Compound & Symmetry & Theory & Result \\
\hline
MoReS$_{2}$Se$_{2}$ & P$\bar{6}$m2 & PBE+D3(BJ) & unit cell volume 111.9 Å³; number of formula units Z 1 \\
Sr2Ge4TeO12 & P4/nbm & r²SCAN & unit cell volume (Z = 2) 540.4 Å³; volume per atom 14.22 Å³ \\
B$_{2}$Ir$_{2}$Ta & Cc & r²SCAN & volume of the unit cell 229.8 Å³; number of formula units Z 4 \\
2H-WS2 & P63/mmc & r2SCAN+rVV10 & conventional cell volume 108.7 Å³; number of atoms in the cell 6 \\
KO$_{10}$V$_{4}$ & Cmcm & HSE06+D3 & cell volume (Z = 4) 766.8 Å³ \\
Na$_{2}$NiP$_{2}$ & Cmcm & r²SCAN & unit-cell volume (20 atoms) 382.4 Å³; volume per atom 19.12 Å³ \\
Nb$_{3}$SSe$_{7}$W & P3m1 & r2SCAN+D3(BJ) & conventional cell volume 257.4 Å³; number of atoms in the cell 12 \\
Co3TiO5 & C2/m & r2SCAN+U & conventional cell volume (36 atoms) 380.9 Å³ \\
MnPd$_{3}$Te$_{8}$ & C2/m & r2SCAN+rVV10 & unit cell volume 598.6 Å³; number of formula units Z 2 \\
Au$_{2}$Na & Fd$\bar{3}$m & PBE & cell volume V 501.1 Å³; number of atoms in the cell 24 \\
Ca4PdCu3 & Pmm2 & r²SCAN & unit cell volume 188.2 Å³; number of formula units Z 1 \\
GeO$_{4}$Si & P$\bar{4}$2$_{1}$m & MACE-MPA-0 (machine-learned potential) & unit cell volume 106.4 Å³; number of atoms in the cell 12; volume per atom 8.864 Å³ \\